r2SCAN predicts that Ca₃Li₃SbAs₂ [P6̄2m] has a magnetic moment of 0.00 μB per formula unit. r2SCAN+rVV10 predicts that CaCu2Te2 [P-3m1] has a total spin moment per formula unit of 0.00 μB.